Calculated properties

r2SCAN run on Hf3MnCo8 (R3m) finished: local magnetic moment on Mn = 3.78 Bohr magnetons
r2SCAN run on TiFe4Al8 (I4/mmm) finished: local magnetic moment on Ti = -0.86 Bohr magnetons, local magnetic moment on Fe = 1.88 Bohr magnetons
r²SCAN+U run on NaCaFeAmO6 (F-43m) finished: local magnetic moment on Fe = 3.77 Bohr magnetons, local magnetic moment on Am = 3.48 Bohr magnetons
r2SCAN run on NaEuPS4 (P21/m) finished: local magnetic moment on Eu = 6.84 Bohr magnetons
r2SCAN run on EuAl2Ge2 (P-3m1) finished: local magnetic moment on Eu = 6.79 Bohr magnetons
r2SCAN run on K3GdNb2O8 (P-3m1) finished: local magnetic moment on Gd = 6.85 Bohr magnetons
r2SCAN run on Hf4Fe3Ni (Pmmm) finished: local magnetic moment on Ni = 0.47 Bohr magnetons
r²SCAN+U run on CdInPuBr6 (P-31c) finished: local magnetic moment on Pu = 4.82 Bohr magnetons